FeHf$_2$B$_2$ (No. 127) by r2SCAN meta-GGA -> Hf 5d partial density of states at the Fermi level per eV per Hf atom 0.37, Fe 3d partial density of states at the Fermi level per eV per Fe atom 0.55, B 2p partial density of states at the Fermi level per eV per B atom 0.11
BaPd2Ga2 (C2/c) by r2SCAN meta-GGA -> Ba 5d partial density of states at the Fermi level per eV per Ba atom 0.44, Pd 4d partial density of states at the Fermi level per eV per Pd atom 0.19, Ga 4s partial density of states at the Fermi level per eV per Ga atom 0.041, Ga 4p partial density of states at the Fermi level per eV per Ga atom 0.51
AuIr$_3$Y$_2$Si$_4$ (No. 115) by r2SCAN meta-GGA -> Y 4d partial density of states at the Fermi level per eV per Y atom 0.60, Ir 5d partial density of states at the Fermi level per eV per Ir atom 0.53, Au 5d partial density of states at the Fermi level per eV per Au atom 0.24, Si 3p partial density of states at the Fermi level per eV per Si atom 0.31
Ti2P (I4/mmm) by r2SCAN meta-GGA -> Ti 3d partial density of states at the Fermi level per eV per Ti atom 0.73, P 3p partial density of states at the Fermi level per eV per P atom 0.065
Pt$_5$TiMg$_4$ (No. 123) by r2SCAN meta-GGA -> Ti 3d partial density of states at the Fermi level per eV per Ti atom 1.43, Pt 5d partial density of states at the Fermi level per eV per Pt atom 0.21
Sr3Ca12Zn (P4/mmm) by r2SCAN meta-GGA -> Sr 4d partial density of states at the Fermi level per eV per Sr atom 1.33, Ca 3d partial density of states at the Fermi level per eV per Ca atom 0.80, Zn 3d partial density of states at the Fermi level per eV per Zn atom 0.003
La6Ru2Sn (C2/m) by r2SCAN meta-GGA -> La 5d partial density of states at the Fermi level per eV per La atom 0.76, La 4f partial density of states at the Fermi level per eV per La atom 0.092, Ru 4d partial density of states at the Fermi level per eV per Ru atom 0.35, Sn 5s partial density of states at the Fermi level per eV per Sn atom 0.022, Sn 5p partial density of states at the Fermi level per eV per Sn atom 0.29
InPtSr$_4$ (No. 15) by r2SCAN meta-GGA -> Sr 4d partial density of states at the Fermi level per eV per Sr atom 0.62, Pt 5d partial density of states at the Fermi level per eV per Pt atom 0.090, In 5s partial density of states at the Fermi level per eV per In atom 0.030, In 5p partial density of states at the Fermi level per eV per In atom 0.67
Sc6InS3 (P21/m) by r2SCAN meta-GGA -> Sc 3d partial density of states at the Fermi level per eV per Sc atom 0.78, In 5s partial density of states at the Fermi level per eV per In atom 0.017, In 5p partial density of states at the Fermi level per eV per In atom 0.23, S 3p partial density of states at the Fermi level per eV per S atom 0.036